With PET-OMAD-S (machine-learned potential), we obtain for LiIrAl2 [#225] a volume of the conventional unit cell (Z = 4) of 214.9 Å³ and a volume per atom of 13.43 Å³.
Calculations on K2ZnCdSTe2 [#8] with PET-OMat-S (machine-learned potential) yield a volume of the conventional unit cell of 462.0 Å³ and a number of formula units Z of 2.
With PBE+D3(BJ), we obtain for BiAsS2 [#156] a cell volume of 279.6 Å³ and a number of formula units Z of 3.
Calculations on Fe6Al3V2Si [#65] with r²SCAN yield a volume of the unit cell of 267.6 Å³ and a number of atoms in the cell of 24.
Calculations on CdHgZn3S5 [R3m] with PBEsol yield a unit cell volume (hexagonal axes, 30 atoms) of 644.2 Å³.
Calculations on AlAgMo2O8 [#164] with PET-MAD-S 1.6+D3(BJ) (machine-learned potential) yield a unit-cell volume (Z = 1) of 167.5 Å³.
Calculations on In4As3Sb [#156] with PET-OMAD-S (machine-learned potential) yield a unit cell volume of 238.4 Å³ and a number of formula units Z of 1.
With r²SCAN, we obtain for Y2PS [P4/mmm] a volume of the conventional unit cell (4 atoms) of 87.84 Å³ and a volume per atom of 21.96 Å³.
Calculations on Zn5SSe2Te2 [#160] with SevenNet-0 (machine-learned potential) yield a unit-cell volume (hexagonal axes) of 755.7 Å³ and a number of formula units Z of 3.
With SevenNet-0 (machine-learned potential), we obtain for Ca2Al3As3 [#99] a unit-cell volume (Z = 1) of 169.8 Å³.
With PBEsol, we obtain for CaH2 [#136] a volume of the conventional unit cell (Z = 2) of 91.18 Å³.
With PBEsol, we obtain for MnAl6Sn2 [P-62m] a volume of the unit cell (9 atoms) of 163.0 Å³ and a volume per atom of 18.11 Å³.
With r2SCAN+SOC, we obtain for Mg2TaPt3 [#123] a unit cell volume (Z = 1) of 94.07 Å³ and a volume per atom of 15.68 Å³.
Calculations on WMoRh6 [#187] with r2SCAN+SOC yield a unit cell volume of 112.2 Å³ and a number of formula units Z of 1.
Calculations on Pd2Ge [#194] with PBEsol yield a unit cell volume of 87.65 Å³, a number of atoms in the cell of 6 and a volume per atom of 14.61 Å³.
Calculations on BaTb2PdO5 [P4/mbm] with r²SCAN yield a volume of the conventional unit cell of 251.6 Å³ and a number of atoms in the cell of 18.